Computed values

## AuI (gold(I) iodide) [P4_2/ncm], (001) surface
r2SCAN results
surface ionization potential: 5.1 eV

## (10-11)-oriented Y3Mg2TiS8 surface [R-3m], outermost layer half a layer of Y, subsurface Mg, from the bulk band edges
r2SCAN results
surface ionization potential: 3.9 eV

## (010)-oriented MgTeO4 surface [P2/c], outermost layer 2 O, subsurface Mg, from the bulk band edges
HSE06 results
surface ionization potential: 8.5 eV

## LiNi2AlO6 [C2/m], (001) surface, no spin
r2SCAN+U+rVV10 results
surface ionization potential: 6.4 eV

## BaSrMgSbP [Cmc21], (010) surface, ending in Ba over P, from the bulk band edges
HSE06 results
surface ionization potential: 2.3 eV

## (110)-oriented In2Ti2O7 surface [C2/m], outermost layer O, subsurface O and In, from the bulk band edges
r2SCAN results
surface ionization potential: 7.8 eV

## (0001)-oriented O1-nickel dioxide surface [P-3m1], outermost layer O, subsurface Ni, from the bulk band edges
r2SCAN+U+rVV10 results
surface ionization potential: 8.7 eV

## GeSe2 (germanium diselenide) [Ibam], (110) surface, outermost layer Se, subsurface Se and 2 Ge, from the bulk band edges
r2SCAN+rVV10 results
surface ionization potential: 6.0 eV